Simulation summary

Formula	Space group	System	Functional	Remark	Result
C32H22F10N2O6	P-1	F vacancy, site 2i at 0.4 0.01 0.69	r2SCAN+rVV10 with HSE06 band edges	-	transition level ε(+/0) measured from the VBM 0.85 eV; transition level ε(+/0) measured down from the CBM 2.68 eV; transition level ε(0/-) measured from the VBM 2.01 eV; transition level ε(0/-) measured down from the CBM 1.53 eV
TaNi3 on F-terminated diamond(111)	-	-	DFT-r2SCAN	-	specific interface energy γi -3.02 J/m^2
Y4IrCl5	C2/m, No. 12	-	r2SCAN+rVV10	-	computed Eg (with SOC) 0.00 eV
ZrSeTe	P3m1	+2.4% biaxial strain in the (0001) plane, other dimensions held	r2SCAN+rVV10	-	density of states N(E) averaged over approximately EF ± 0.2 eV 0.171 states/eV per atom; energy relative to the unstrained structure 9.268 meV per atom; average of the two in-plane principal stresses (tension taken as positive) 2.301 GPa
Rh2CuAl3	P4/mmm, No. 123	-	DFT-r2SCAN	-	shear modulus G 100 GPa; Young modulus 255 GPa; Poisson's ratio ν 0.27; ρ_calc 7.39 g/cm3; K 184 GPa; elastic anisotropy index Aᵁ 0.27
CaLaMg2Au4	R-3m	-	DFT-r2SCAN	-	lanthanum 5d occupation number per atom 2.4; barycentre of the filled part of the La 5d band referenced to the Fermi energy -2.48 eV; lanthanum 4f occupation number per atom 0.2; barycentre of the filled part of the La 4f band referenced to the Fermi energy -2.39 eV; gold 5d occupation number per atom 9.8; barycentre of the filled part of the Au 5d band referenced to the Fermi energy -4.91 eV
BiTe2Br4	P-1, No. 2	free-standing 2D crystal, 2-layer	rVV10	-	cleavage energy Ecl 0.4 J/m^2
CuNiMnS4	Imma, No. 74	-	DFT-r2SCAN	-	average volume per atom 16 Å³ per atom
Cs4CaNp3O12	Im-3m	-	DFT-r2SCAN	-	DOS effective mass md* of the conduction band 6.4 m_e; NC (300 K) 4e+20 per cm³; separation between the lowest conduction band and the next one of the same spin 0.00 eV; valence band DOS mass 44 m_e; effective DOS Nv (T = 300 K) 7.3e+21 per cm³; splitting between the top valence band and the next same-spin band 0.00 eV
Gd(OH)3	P63/m	-	r2SCAN and HSE06	-	high-frequency relative permittivity 3.08; refractive index 1.75; birefringence 0.053; sub-bandgap reflectance 0.075; electronic contribution to the polarizability 6.13 Å³ per formula unit; highest infrared-active longitudinal optical mode frequency 3802 1/cm
Zr5Ga2Al	I4/mcm, No. 140	-	DFT-r2SCAN	-	magnon bandwidth 573 meV
Hf6CO2	P-31m	-	DFT-PBEsol	-	lowest optical phonon frequency at Γ (imaginary shown as negative) 88.64 1/cm
In2Ga4SbP5	Cm, No. 8	-	PET-OMAD-S (machine-learned potential)	-	longitudinal wave velocity of the polycrystalline aggregate 4.838 km/s; transverse sound velocity vt of the polycrystalline aggregate 2.644 km/s; Debye characteristic temperature from elastic data 309.0 K
Si	-	iron-germanium pair (Fe_i–Ge_Si)	DFT-HSE06	-	binding energy (> 0 is attractive) for (Ge_Si-Fe_i)^+ formed from Ge_Si^0 + Fe_i^+ -0.01 eV; binding energy (> 0 is attractive) for (Ge_Si-Fe_i)^0 formed from Ge_Si^0 + Fe_i^0 -0.04 eV
RhSbSe3	Pnma, No. 62	-	DFT-r2SCAN	-	rhodium 4d occupation number per atom 8.0; occupied Rh 4d band centre relative to the VBM -2.51 eV; antimony 5s occupation number per atom 1.9; occupied Sb 5s band centre relative to the VBM -8.81 eV; antimony 5p occupation number per atom 2.6; selenium 4p occupation number per atom 4.3
Cu2ZnSi0.75Ge0.25S4	Pmn2_1, No. 31	substitutionally disordered alloy	DFT-HSE06	-	computed Eg (with SOC) 2.31 eV; computed bowing constant of the band gap 0.75 eV
double perovskite Ba2NdNbO6	-	-	DFT-r2SCAN	-	average phonon frequency of the Ba atoms 91 1/cm; average phonon frequency of the Nd atoms 149 1/cm; average phonon frequency of the Nb atoms 244 1/cm; average phonon frequency of the O atoms 348 1/cm
SrCu2Te2	I4/mmm, No. 139	-	DFT-PBEsol	-	lowest optical phonon frequency at Γ (imaginary shown as negative) 34.13 1/cm
InB3N4	R3m	-	PET-OMAD-S (machine-learned potential)	-	lowest optical phonon frequency at Γ (imaginary shown as negative) 123.1 1/cm
TaNi4Zn	F-43m	-	DFT-PBEsol	-	density of states N(E) averaged over approximately EF ± 0.4 eV 0.787 states/eV per atom; GH 98.03 GPa; E_VRH 256.6 GPa; elastic constant C11 320.9 GPa; elastic constant C12 174.5 GPa; elastic constant C44 119.2 GPa
CoPt3	Pmmm, No. 47	-	DFT-r2SCAN	-	bare Drude plasma energy 6.21 eV; minimum unscreened ħω_p over polarizations 5.10 eV; −ε′/ε″ (633 nm) 0.58; solar absorptance of an opaque sample 27 %; daylight transmittance of a 10 nm film 16 %; bandwidth of hyperbolic dispersion 0.00 eV
LaSeS	P4/nmm, No. 129	-	DFT-r2SCAN	metallic, and in good metals electrons carry most of the heat	B/G 2.09; longitudinal sound velocity vL 4.74 km/s; transverse sound velocity 2.56 km/s; Debye velocity 2.86 km/s; Debye temperature 294 K; minimum lattice contribution to the thermal conductivity 0.66 W/mK
Ba4Zr3S10	I4/mmm, No. 139	conduction electrons	r2SCAN + SOC	The undoped crystal's own electrons and holes change the coefficient by 10 μV/K or more up to 10¹⁸ per cm³ at 900 K, and the second set's often at heavier doping and lower temperature too. Those values hang on the gap, and on giving electrons and holes the same relaxation time. r2SCAN usually makes a gap too narrow. HSE06 gives these bands a gap of 1.18 eV	thermoelectric power at 600 K and a carrier density of 1e+18 cm⁻³ -504 μV/K; thermoelectric power at 600 K and a carrier density of 1e+19 cm⁻³ -309 μV/K; thermoelectric power at 600 K and a carrier density of 1e+20 cm⁻³ -122 μV/K
ordered Sr0.8Ca0.2O	I4/m, No. 87	-	DFT-r2SCAN	-	average volume per atom 16 Å³ per atom
ScCoC2	Amm2	-	DFT-r2SCAN	-	bulk modulus B0 194 GPa
Y3RhPtIn3Ge	P-6, No. 174	-	DFT-r2SCAN	-	yttrium 4d occupation number per atom 2.0; barycentre of the filled part of the Y 4d band referenced to the Fermi energy -2.44 eV; rhodium 4d occupation number per atom 8.4; barycentre of the filled part of the Rh 4d band referenced to the Fermi energy -2.22 eV; platinum 5d occupation number per atom 9.0; barycentre of the filled part of the Pt 5d band referenced to the Fermi energy -3.51 eV
RbTh2(PO4)3	C2/c, No. 15	-	DFT-r2SCAN	-	mean Rb Bader volume 25.3 Å3; mean Th Bader volume 16.9 Å3; mean P Bader volume 2.8 Å3; mean O Bader volume 14.9 Å3
Li2BaSe2	P-3m1, No. 164	-	DFT-r2SCAN	-	average volume per atom 26 Å³ per atom
BaCu2Ga	P6_3/mmc, No. 194	-	DFT-r2SCAN	-	zz component of the Ba electric-field-gradient tensor in its principal axis system -17.9 ×10²¹ V/m²; ηQ(Ba) 0.00; absolute value of eQV_zz/h at the barium nucleus 102 MHz; position of the highest-frequency peak in the barium NQR spectrum 51.2 MHz; zz component of the Cu electric-field-gradient tensor in its principal axis system 6.31 ×10²¹ V/m²; ηQ(Cu) 0.00
ordered Si0.5Sn0.5	P6_3mc, No. 186	ε_biax = +1% in the (0001) plane	DFT-r2SCAN	-	computed band-gap energy 0.3 eV
Rb2LiVS4	Fddd, No. 70	-	r2SCAN+rVV10 and r2SCAN	-	electron Fröhlich parameter αe 3.95; polaron binding energy for electrons 88 meV; electron-polaron mass m_pol 4.4 m_e; effective longitudinal optical phonon frequency 21 meV
Li3Ba2TaN4	C2/c, No. 15	mobile holes (h⁺)	HSE06 + SOC	-	thermoelectric power at 900 K and a carrier density of 1e+18 cm⁻³ 818 μV/K; thermoelectric power at 900 K and a carrier density of 1e+19 cm⁻³ 620 μV/K; thermoelectric power at 900 K and a carrier density of 1e+20 cm⁻³ 421 μV/K; thermoelectric power at 900 K and a carrier density of 1e+21 cm⁻³ 222 μV/K